Q: What does PBE give for CuAu-ordered AlGaAs₂ [#115]?
A: The volume per atom is 23.8 Å3/atom.

Q: What does PBE give for PaCo3B2 [P6/mmm]?
A: The volume per atom is 11.0 Å3/atom.